Computed values

Calculations on tetragonal Ge1 S5 Sn4 (space group No. 79) with r²SCAN yield an electron effective mass in the ab plane of 0.29 mₑ and an electron m* (∥ c) of 0.41 mₑ.

Calculations on monoclinic (NH4)2C6O8N6 (space group No. 12) with r2SCAN+rVV10 yield an electron effective mass m_e* along the b direction of 0.90 mₑ, an effective mass m_n* for electrons 22° away from [101] of 2.2 mₑ and an electron m* at 22° relative to the c axis of 8.7 mₑ.

With r2SCAN+rVV10, we obtain for rhombohedral Br6 K1 Sr2 Tl1 (space group No. 146) an electron effective mass in the ab plane of 1.1 mₑ and an electron m* (∥ c) of 0.78 mₑ.

Calculations on C16H15Cl2NO2S (space group P-1) with r2SCAN+rVV10 yield an effective mass m_n* for electrons 19° away from [111] of 1.8 mₑ and an effective mass m_n* for electrons 9° away from [1−1−1] of 6.2 mₑ.

Calculations on monoclinic Cl8 Cs1 Rb2 Zr1 (space group No. 10) with r2SCAN+rVV10 yield an electron effective mass along the a axis of 0.14 mₑ.

With r²SCAN, we obtain for Cd2ZrSnO6 (space group R3) an electron effective mass in the ab plane of 0.31 mₑ and an electron m* (∥ c) of 0.36 mₑ.

Calculations on orthorhombic Ga1 Te3 Y1 (space group No. 40) with r2SCAN+rVV10 yield an electron effective mass along the a axis of 0.16 mₑ, an electron m* (∥ c) of 0.44 mₑ and an electron effective mass m_e* along the b direction of 0.59 mₑ.

Calculations on monoclinic Cl8 Hg1 Mn4 (space group No. 12) with r2SCAN+U yield an electron effective mass m_e* along the b direction of 0.84 mₑ.

With r²SCAN, we obtain for triclinic Ac1 F2 O4 Re1 (space group No. 1) an effective mass of electrons at an angle of 3° to the normal of the (100) plane of 3.2 mₑ, an effective mass m_n* for electrons 3° away from [01−1] of 7.9 mₑ and an effective mass m_n* for electrons 21° away from [011] of 22 mₑ.

With r2SCAN+rVV10, we obtain for C15H11N5O (space group P-1) an effective mass of electrons at an angle of 12° to the normal of the (100) plane of 5.2 mₑ and an electron effective mass m_e* (4° off the b-axis) of 14 mₑ.

Calculations on orthorhombic Cu1 F6 Li1 Rb1 (space group No. 74) with r²SCAN yield an electron effective mass along the a axis of 0.71 mₑ, an electron effective mass m_e* along the b direction of 2.0 mₑ and an electron m* (∥ c) of 3.8 mₑ.

Calculations on monoclinic Br1 Cl4 Ga1 Pb1 (space group No. 12) with r2SCAN+rVV10 yield an electron effective mass m_e* along the b direction of 0.31 mₑ, an effective mass m_n* for electrons 15° away from [101] of 2.3 mₑ and an effective mass m_n* for electrons 4° away from [10−1] of 4.4 mₑ.

Calculations on orthorhombic Au1 Na1 Te3 Th1 (space group No. 63) with r2SCAN+rVV10 yield an electron effective mass along the a axis of 0.45 mₑ, an electron effective mass m_e* along the b direction of 0.92 mₑ and an electron m* (∥ c) of 1.7 mₑ.

With r²SCAN, we obtain for monoclinic F5 K1 Re1 (space group No. 15) an electron m* (∥ c) of 0.57 mₑ.

With r²SCAN, we obtain for triclinic Am1 B2 Cl1 O4 (space group No. 2) an effective electron mass at 16° to the b* axis of 18 mₑ and an electron effective mass at 15° from the a axis of 33 mₑ.

Calculations on trigonal B2 Ba1 O6 Pb2 (space group No. 147) with r2SCAN+rVV10 yield an electron effective mass in the ab plane of 0.82 mₑ and an electron m* (∥ c) of 3.0 mₑ.

With r2SCAN+rVV10, we obtain for C3H2F3N (space group P212121) an electron m* (∥ c) of 1.2 mₑ, an electron effective mass m_e* along the b direction of 13 mₑ and an electron effective mass along the a axis of 14 mₑ.

Calculations on orthorhombic Br2 La2 O1 S1 (space group No. 26) with r2SCAN+rVV10 yield an electron m* (∥ c) of 0.73 mₑ, an electron effective mass along the a axis of 0.79 mₑ and an electron effective mass m_e* along the b direction of 8.9 mₑ.

With r2SCAN+rVV10, we obtain for hexagonal Cl3 Rb1 Yb1 (space group No. 194) an electron effective mass in the ab plane of 0.80 mₑ and an electron m* (∥ c) of 0.30 mₑ.

With r2SCAN+rVV10, we obtain for monoclinic Mg2 Pa1 Se6 Tl3 (space group No. 12) a m_e* at 13° from the ab-plane normal of 30 mₑ.

Calculations on tetragonal Ag2 F2 S1 Sr2 Te1 (space group No. 99) with r²SCAN yield an electron effective mass in the ab plane of 0.33 mₑ and an electron m* (∥ c) of 0.42 mₑ.

Calculations on Sr2ZnN2 (space group I4/mmm) with r²SCAN yield an electron effective mass in the ab plane of 0.67 mₑ and an electron m* (∥ c) of 0.23 mₑ.

Calculations on C8H16Cl2S2Se (space group C2/c) with r2SCAN+rVV10 yield an effective mass of electrons at an angle of 13° to the normal of the (100) plane of 0.89 mₑ, an electron effective mass m_e* along the b direction of 1.9 mₑ and an electron m* at 13° relative to the c axis of 16 mₑ.

With r2SCAN+rVV10, we obtain for monoclinic Ce1 Cs3 Se6 Y2 (space group No. 12) an electron effective mass m_e* along the b direction of 0.57 mₑ, an electron effective mass at 3° from the a axis of 0.58 mₑ and a m_e* at 3° from the ab-plane normal of 0.65 mₑ.

Calculations on trigonal Br3 Fr1 Rb2 (space group No. 164) with r2SCAN+rVV10 yield an electron effective mass in the ab plane of 0.37 mₑ and an electron m* (∥ c) of 0.40 mₑ.

Calculations on triclinic Br8 K1 Mn2 Pd1 (space group No. 2) with r2SCAN+U+rVV10 yield an effective mass m_n* for electrons 6° away from [111] of 0.73 mₑ, an effective mass m_n* for electrons 24° away from [1−11] of 3.3 mₑ and an effective mass m_n* for electrons 28° away from [10−1] of 15 mₑ.

Calculations on Mn2O3(OH) (space group Pmc21) with r2SCAN+U yield an electron effective mass along the a axis of 1.8 mₑ, an electron effective mass m_e* along the b direction of 5.9 mₑ and an electron m* (∥ c) of 6.0 mₑ.

Calculations on CaTa2O6 (space group C2/m) with r²SCAN yield an electron effective mass m_e* along the b direction of 0.61 mₑ, an effective mass of electrons at an angle of 10° to the normal of the (100) plane of 2.0 mₑ and an electron m* at 10° relative to the c axis of 6.2 mₑ.

With r²SCAN, we obtain for rhombohedral In5 La9 S21 (space group No. 146) an electron effective mass in the ab plane of 12 mₑ and an electron m* (∥ c) of 1.1 mₑ.

With r2SCAN+rVV10, we obtain for C16H28N2O16S2 (space group P-1) an electron effective mass m_e* along the b direction of 2.2 mₑ.

Calculations on orthorhombic Na2 Ni1 O3 (space group No. 70) with r2SCAN+U yield an electron m* (∥ c) of 2.9 mₑ, an electron effective mass m_e* along the b direction of 3.7 mₑ and an electron effective mass along the a axis of 4.6 mₑ.

With r²SCAN, we obtain for Rb2TlGa3F12 (space group R-3m) an electron effective mass in the ab plane of 1.0 mₑ and an electron m* (∥ c) of 37 mₑ.